Simulation summary

1. YBe2VN4 (I-42m): HSE06 computed energy gap 3.4 eV